First-principles data

Mg5AgAu4 [P4/mmm] was studied in DFT-r2SCAN, where its energy above the hull (EAH) equals 7 meV per atom, its E_coh per atom equals 3.04 eV per atom, its N(EF) equals 0.27 per eV per atom, its band-structure Sommerfeld coefficient γ_band equals 6.5 mJ/(mol K²), its theoretical density equals 9.60 g cm⁻³ and its ΔEf with SOC equals -0.540 eV per atom.
VMn2Si [P4/mmm] (+3% biaxial strain in the (001) plane, other dimensions held) was studied in PBEsol+DMFT, where its electronic specific-heat coefficient γ equals 14.700 mJ/(mol K²).